| crystal | symmetry | functional | remark | result |
|---|---|---|---|---|
| NiMnS4 | C2/m, #12 | r²SCAN+rVV10 | - | magnetic moment 0.00 μB/formula unit |
| L10 NiPt | P4/mmm, #123 | PBEsol | - | magnetic moment 1.01 μB per formula unit |
| TiTc2Ge | Fm-3m | r2SCAN | - | total magnetic moment per formula unit 0.21 μB |
| La3Nb2Ge2 | Pmma | r2SCAN | - | magnetic moment 0.00 μB per formula unit |
| FeCo6Pd2 | C2/m, #12 | SCAN+rVV10 | another spin order may be lower | total spin moment per formula unit 14.81 μB |
| Na2W2O7 | Cmc21 | HSE06 | - | net magnetic moment 0.00 μB/formula unit |
| AlP3O9 | I-42d, #122 | r²SCAN+rVV10 | - | total spin moment 0.00 μB per formula unit |
| Pd4Be3Si | Im-3m | r2SCAN | - | net magnetic moment 0.00 μB/formula unit |
| Cr2Ga2Se3S3 | Cm, #8 | PBE0-1/3 | another spin order may be lower | net moment per formula unit 6.0 μB |
| Mg3Ga2Se6 | P1, #1 | r²SCAN+rVV10 | - | total spin moment per formula unit 0.00 μB |
| Rb2MoOBr5 | I4mm, #107 | r2SCAN | other calculations of this phase find no net moment | magnetic moment per formula unit 1.00 μB |
| La2Th | R-3m | r2SCAN | - | total magnetic moment per formula unit 0.00 μB |